First-principles data

Calculations on RhZr4 (space group Cc, No. 9) with r2SCAN meta-GGA yield a V/N of 21.0 A^3/atom.
Calculations on Ba2MgIn3 (space group Cm) (at 1.5 GPa) with GGA-PBEsol yield a V/N of 30.3 A^3/atom.